[DFT (PBEsol)] cubic Ta-Pt-Al compound TaPtAl (space group F-43m): calculated minimum direct band gap = 0.568 eV
[r2SCAN+rVV10] C24H21F2NO3 (space group P1): first-neighbor distance r(H–O) = 0.99 Å, first-neighbor distance r(H–N) = 1.02 Å, first-neighbor distance r(C–H) = 1.08 Å, first-neighbor distance r(C–O) = 1.24 Å, first-neighbor distance r(C–F) = 1.35 Å, minimum C–C interatomic distance = 1.38 Å
[r2SCAN+rVV10 with HSE06 band edges] rhombohedral RbLuO2 (10-14)/rhombohedral RbTmO2 (10-14) stack (remark: 4f levels left out): band offset VBM(RbLuO2) − VBM(RbTmO2) = -0.152 eV, band offset CBM(RbLuO2) − CBM(RbTmO2) = -0.0986 eV
[DFT (LDA)] tetragonal Nb-Al compound Nb2Al (space group I4/mmm), on the lattice of Nb2In: mean density of states in a window of roughly ±0.2 eV centred on EF = 1.090 states/eV per atom, Fermi-surface average of vF = 2.995 10⁵ m/s
[DFT (r2SCAN)] monoclinic magnesium palladium phosphide MgPd8P2 (space group C2/m): plasma energy = 3.98 eV, Fermi-surface rms average of vF = 5.30 ×10⁵ m/s, λ × ρ0 = 17.5 ×10⁻¹⁶ Ω m², minimum unscreened plasma frequency = 3.60 eV, maximum Drude plasma frequency = 4.59 eV, ρλ along the most favorable axis = 13.6 ×10⁻¹⁶ Ω m²
[DFT (r2SCAN)] Cu2ZnSiSe4 (space group I-42m): first-neighbor distance r(Si–Se) = 2.31 Å, first-neighbor distance r(Cu–Se) = 2.39 Å, first-neighbor distance r(Zn–Se) = 2.48 Å
[hybrid DFT (HSE06)] monoclinic potassium sodium gold carbide K2NaAu3C6 (space group C2/m): calculated energy band gap = 2.57 eV
[r2SCAN+U + SOC] hexagonal strontium nickel oxide SrNiO3 (space group P63mc), electron carriers: highest power factor normalised by the relaxation time at room temperature = 25 ×10¹⁰ W/(m K² s), highest power factor normalised by the relaxation time at 600 K = 38 ×10¹⁰ W/(m K² s), highest power factor normalised by the relaxation time at 900 K = 40 ×10¹⁰ W/(m K² s)